Computed values

According to DFT (LDA), cubic Ga₄Sb₃P (P4̄3m) has a volume of the conventional unit cell of 207.3 Å³ and a number of atoms in the cell of 8.
According to N12, tetragonal CaPd₄Zn₂ intermetallic (I4/mmm) has a volume of the conventional unit cell of 227.8 Å³ and a number of formula units Z of 2.
According to hybrid DFT (HSE06), AgAlTe2 (I-42d) has a volume of the conventional unit cell (16 atoms) of 492.6 Å³ and a volume per atom of 30.79 Å³.
According to r2SCAN+rVV10, NaPaAs2 (R-3m) has a volume of the conventional unit cell (hexagonal axes, 12 atoms) of 309.2 Å³.
According to hybrid DFT (HSE06), arsenopyrite-type FeAsTe has a volume of the conventional unit cell (Z = 4) of 211.0 Å³ and a volume per atom of 17.58 Å³.
At the DFT (r2SCAN) level, orthorhombic cobalt manganese germanide Co₂MnGe (Cmcm) shows a volume of the conventional unit cell (Z = 4) of 185.9 Å³.
At the DFT (r2SCAN) level, LiNbSiO5 (P21/c) shows a volume of the conventional unit cell of 385.6 Å³ and a number of atoms in the cell of 32.
At the vdW-DF-cx level, vulcanite (CuTe) (Pmmn) shows a volume of the conventional unit cell of 87.72 Å³ and a number of formula units Z of 2.
At the DFT (LDA) level, BaV6O11 (P63/mmc) shows a volume of the conventional unit cell of 359.6 Å³ and a number of formula units Z of 2.
According to r2SCAN+rVV10, FeScSe3 (P3m1) has a volume of the conventional unit cell (5 atoms) of 120.3 Å³.
According to hybrid DFT (HSE06), orthorhombic vanadium zirconium nitride V₂ZrN (Cmmm) has a volume of the conventional unit cell of 105.0 Å³ and a number of formula units Z of 2.
At the DFT (r2SCAN) level, Cs2PtI3F3 (Fmm2) shows a volume of the conventional unit cell of 1236 Å³ and a number of atoms in the cell of 36.
At the DFT (LDA) level, tetragonal cadmium mercury sulfide CdHgS₂ (P4/mmm) shows a volume of the conventional unit cell of 77.59 Å³, a number of atoms in the cell of 4 and a volume per atom of 19.40 Å³.
At the DFT (r2SCAN) level, rhombohedral CoPt₃Cu₃ intermetallic (R3m) shows a volume of the conventional unit cell (hexagonal axes, Z = 3) of 281.1 Å³.
At the DFT (r2SCAN) level, diamond (C) shows a volume of the conventional unit cell (8 atoms) of 45.24 Å³.
At the DFT (r2SCAN) level, cubic cesium rubidium aluminum fluoride Cs₂RbAlF₆ (Fm3̄m) shows a volume of the conventional unit cell of 736.9 Å³ and a number of formula units Z of 4.
At the DFT (r2SCAN) level, tetragonal silver copper gold antimonide Ag₄Cu₃AuSb₄ (I4̄2m) shows a volume of the conventional unit cell of 467.6 Å³ and a number of formula units Z of 2.
At the DFT (r2SCAN) level, tetragonal TaSiAs (P4/nmm) shows a volume of the conventional unit cell (Z = 2) of 96.48 Å³ and a volume per atom of 16.08 Å³.
According to MACE-MPA-0 (machine-learned potential), orthorhombic LaFeCuAl₅ intermetallic (Imm2) has a volume of the conventional unit cell (16 atoms) of 279.3 Å³.
According to DFT (PBEsol), rhombohedral Hf₂CSe (R3m) has a volume of the conventional unit cell (hexagonal axes) of 184.9 Å³ and a number of atoms in the cell of 12.
At the rVV10 level, monoclinic HfWS₂Se₂ (Cm) shows a volume of the conventional unit cell of 261.4 Å³ and a number of atoms in the cell of 12.
According to PET-OMAD-S (machine-learned potential), trigonal Zn₃STe₂ (P3m1) has a volume of the conventional unit cell (Z = 2) of 300.2 Å³.
At the hybrid DFT (HSE06) level, tetragonal HfZrIn intermetallic (I4mm) shows a volume of the conventional unit cell of 134.8 Å³ and a number of atoms in the cell of 6.
At the r2SCAN+SOC level, Ta3MoC4 (I4/mmm) shows a volume of the conventional unit cell of 174.7 Å³ and a number of formula units Z of 2.
At the DFT (PBEsol) level, orthorhombic CoPt intermetallic (Imm2) shows a volume of the conventional unit cell of 206.9 Å³ and a number of formula units Z of 8.
At the DFT (PBE) level, rhombohedral magnesium dysprosium chromium sulfide Mg₂DyCr₃S₈ (R3̄m) shows a volume of the conventional unit cell (hexagonal axes, 42 atoms) of 852.6 Å³.
According to DFT (PBEsol), cubic V₃Mn₄Ga intermetallic (Im3̄m) has a volume of the conventional unit cell of 185.4 Å³, a number of formula units Z of 2 and a volume per atom of 11.59 Å³.
At the rigid-ion Morse (force field) level, MnAl₂O₄ spinel shows a volume of the conventional unit cell of 547.7 Å³, a number of atoms in the cell of 56 and a volume per atom of 9.781 Å³.
According to DFT (r2SCAN), orthorhombic Mg₃Pd₂Sn intermetallic (Cmmm) has a volume of the conventional unit cell (12 atoms) of 212.8 Å³.
According to PET-OMat-S (machine-learned potential), B1 PbTe has a volume of the conventional unit cell (Z = 4) of 284.0 Å³ and a volume per atom of 35.50 Å³.
At the r2SCAN+rVV10 level, Cs4CuAgAs2 (C2/m) shows a volume of the conventional unit cell of 553.8 Å³ and a number of atoms in the cell of 16.
At the DFT (PBE) level, Cd2Bi (P6/mmm) shows a volume of the conventional unit cell (Z = 1) of 80.89 Å³.